| Formula | Symmetry | Theory | Result |
|---|---|---|---|
| monoclinic Hg7Se2Te5 | Cm | Stillinger-Weber (force field) | unit cell volume (Z = 2) 896.8 Å³ |
| orthorhombic BaBi2O6 | Fddd | HSE06 | volume of the unit cell (Z = 8) 1235 Å³ |
| monoclinic C16H20BrN | P21 | r2SCAN+rVV10 | unit-cell volume 678.7 Å³; number of formula units Z 2 |
| orthorhombic Cs6O2ClBr | Cmmm | MACE-MPA-0 (machine-learned potential) | volume of the unit cell 766.9 Å³; number of formula units Z 2 |
| Sr2LuFeO6 | Fm-3m | HSE06 | unit cell volume 508.1 Å³; number of formula units Z 4 |
| HfPbSi2O8 | I-4m2 | PBE | volume of the conventional unit cell 276.9 Å³; number of atoms in the cell 24 |
| tetragonal Ti2HgC2 | P4mm | LDA | cell volume 79.06 Å³; number of formula units Z 1 |
| hexagonal LiSrSb | P-62m | PBE | volume of the unit cell 257.3 Å³; number of formula units Z 3 |
| hexagonal HgInS2 | P63/mmc | PBEsol | unit cell volume 168.3 Å³; number of formula units Z 2 |
| orthorhombic Ni5Au3 | Cmmm | EAM (force field) | unit cell volume (Z = 2) 212.5 Å³ |
| KBa2InBr6 | R3 | rMS-RPBEl | volume of the conventional unit cell (hexagonal axes) 1403 Å³; number of atoms in the cell 30 |
| orthorhombic Ca2Zn2Ge3 | Cmcm | r2SCAN | cell volume 566.7 Å³; number of atoms in the cell 28 |
| rhombohedral RbEuP2O7 | R3m | r2SCAN | unit-cell volume (hexagonal axes, 33 atoms) 571.6 Å³; volume per atom 17.32 Å³ |
| rhombohedral dimolybdenum nitride | R-3m | PET-MAD-S 1.6 (machine-learned potential) | volume of the conventional unit cell (hexagonal axes, 9 atoms) 107.3 Å³ |
| cubic Na3AcOs2Si2O12 | Pn-3 | HSE06 | conventional cell volume 410.8 Å³; number of formula units Z 2 |
| monoclinic Lu2Pd5PtSi | Cm | r2SCAN | unit cell volume (Z = 2) 308.0 Å³ |
| orthorhombic NbVO4 | Cmmm | r2SCAN | volume of the conventional unit cell (12 atoms) 132.5 Å³ |
| monoclinic Ca2FeNbO6 | C2/c | r2SCAN | cell volume V (80 atoms) 937.6 Å³ |
| bcc Sn | Im-3m | PBE+D2 | unit cell volume 55.24 Å³; number of atoms in the cell 2 |
| CoTi2Te5 | P-31m | r2SCAN+rVV10 | unit cell volume (48 atoms) 1170 Å³; volume per atom 24.38 Å³ |
| tetragonal lanthanum vanadate | I41/a | MACE-MPA-0 (machine-learned potential) | conventional cell volume (Z = 4) 331.7 Å³ |
| monoclinic ordered Cs0.5Rb0.5AgS3 | C2 | PET-OMat-S+D3(BJ) (machine-learned potential) | cell volume (20 atoms) 530.3 Å³; volume per atom 26.51 Å³ |
| monoclinic Ga4SiSe7 | Pc | r2SCAN+rVV10 | unit-cell volume 622.6 Å³; number of atoms in the cell 24; volume per atom 25.94 Å³ |
| hexagonal SbNbTe4 | P-6m2 | PBE+D3(BJ) | unit cell volume 165.7 Å³; number of atoms in the cell 6 |